- titanium(II) sulfide in P-6m2: LAK unit cell volume 30.60 Å³, number of formula units Z 1
- Zn2SnSiN4 in I-4: r2SCAN+rVV10 unit cell volume 186.9 Å³, number of formula units Z 2
- 1T-silicon ditelluride: r2SCAN+rVV10 unit cell volume 83.73 Å³, number of atoms in the cell 3
- PdIn16Ge7S32 in C2/m: r2SCANh unit cell volume (112 atoms) 2523 Å³
- VWPt2 in C2/m: DFT-r2SCAN unit cell volume (Z = 2) 117.4 Å³
- diarsenic pentaselenide in Fdd2: PET-OMAD-S (machine-learned potential) unit cell volume (Z = 8) 1623 Å³
- In3Te2SeS in P-1: DFT-PBEsol unit cell volume 373.4 Å³, number of formula units Z 2
- FeMnCuNi in Pmmm: MACE-MPA-0 (machine-learned potential) (remark: not the ground state) unit cell volume (Z = 1) 48.18 Å³
- Pd2CuSn in Fm-3m: r2SCAN+rVV10 unit cell volume (Z = 4) 244.4 Å³
- HgS in P3m1: DFT-r2SCAN unit cell volume (Z = 8) 416.9 Å³, volume per atom 26.06 Å³
- Sr2PdO3 in Immm: DFT-r2SCAN unit cell volume (12 atoms) 181.8 Å³, volume per atom 15.15 Å³
- AlPt2Si2 in C2/m: DFT-HSE06 unit cell volume 160.0 Å³, number of atoms in the cell 10
- Na2HoIn3 in P-3m1: DFT-r2SCAN unit cell volume (6 atoms) 153.3 Å³
- Si5GeP8 in Cc: DFT-PBEsol unit cell volume 1127 Å³, number of formula units Z 4
- orthorhombic BaZn2As2: r2SCAN+D4 unit cell volume 457.6 Å³, number of atoms in the cell 20
- PtSi3C3Sn in Pm: PET-OMAD-S (machine-learned potential) unit cell volume 108.3 Å³, number of atoms in the cell 8